According to rev-vdW-DF2, SbNSe in No. 14 has a unit cell volume of 372.9 Å³ and a number of atoms in the cell of 12. According to r²SCAN+D3(BJ)+SOC, TiSiTa2C4 in No. 10 has a unit cell volume of 80.96 Å³, a number of atoms in the cell of 8 and a volume per atom of 10.12 Å³. At the HSE06 level, Sc4BiTe4 in No. 12 shows a unit cell volume (18 atoms) of 506.3 Å³ and a volume per atom of 28.13 Å³. According to PBEsol, Si2C in I-4m2 has a volume of the unit cell of 154.2 Å³ and a number of atoms in the cell of 12. At the PBEsol level, Nd2Co3Al9 in Cmcm shows a volume of the unit cell (56 atoms) of 892.1 Å³. According to r²SCAN, BaBeSiO4 in Cm has a cell volume (Z = 2) of 191.4 Å³ and a volume per atom of 13.67 Å³. At the PBEsol level, LiZn5O3F5 in No. 160 shows a volume of the conventional unit cell (hexagonal axes, Z = 3) of 476.8 Å³. According to r²SCAN, beta-V4As3 has a unit cell volume of 435.4 Å³, a number of formula units Z of 4 and a volume per atom of 15.55 Å³. At the r²SCAN level, NaLi3Ti4Ir4Sn4 in P-43m shows a unit-cell volume of 252.5 Å³ and a number of formula units Z of 1. According to r²SCAN+D3(BJ), YZrC2 in P4/mmm has a unit cell volume of 57.42 Å³ and a number of formula units Z of 1. At the PBE+D3(BJ) level, Al2AsBi in P-4m2 shows a unit cell volume of 108.5 Å³ and a number of formula units Z of 1. According to r²SCAN+rVV10, Pb2HgZnTe4 in No. 25 (remark: doubtful: it relaxed to a cell whose proportions differ from the given one's by over 8%) has a conventional cell volume of 295.7 Å³ and a number of formula units Z of 1. At the HSE06 level, MgSn2O5 in No. 36 shows a unit-cell volume of 413.8 Å³ and a number of formula units Z of 4. At the r²SCAN+rVV10 level, Ca3PbTi4O12 in Pm shows a unit-cell volume of 227.8 Å³, a number of formula units Z of 1 and a volume per atom of 11.39 Å³. According to r²SCANh, Ba2Ti2NF9 in No. 3 has a volume of the unit cell of 197.5 Å³ and a number of atoms in the cell of 14. At the PET-OMat-S (machine-learned potential) level, ordered MgS0.8Se0.2 in No. 8 shows a cell volume of 476.4 Å³, a number of atoms in the cell of 20 and a volume per atom of 23.82 Å³. At the PBEsol level, PdCo2Ni in No. 123 shows a unit cell volume (Z = 1) of 46.19 Å³. According to r²SCAN, Zn3PCl2F in No. 6 has a unit cell volume (7 atoms) of 148.8 Å³ and a volume per atom of 21.26 Å³. According to PBEsol, YSc3InN5 in No. 44 has a volume of the unit cell (Z = 2) of 242.2 Å³ and a volume per atom of 12.11 Å³. According to PBEsol, Ge5SiC2 in No. 160 has a cell volume (hexagonal axes) of 399.6 Å³, a number of formula units Z of 3 and a volume per atom of 16.65 Å³. At the PBEsol level, ZrTaSiGe in Pm shows a unit cell volume (Z = 2) of 133.1 Å³ and a volume per atom of 16.64 Å³. According to PET-OMat-S (machine-learned potential), Mn3Fe3GaBi in No. 187 has a volume of the conventional unit cell of 109.4 Å³ and a number of formula units Z of 1. According to MACE-MPA-0+D3(BJ) (machine-learned potential), ZrTiSi2O8 in No. 119 has a cell volume of 252.2 Å³, a number of formula units Z of 2 and a volume per atom of 10.51 Å³. At the SevenNet-0+D3(BJ) (machine-learned potential) level, Mg2SnSiO6 in No. 146 shows a cell volume (hexagonal axes) of 303.6 Å³ and a number of formula units Z of 3.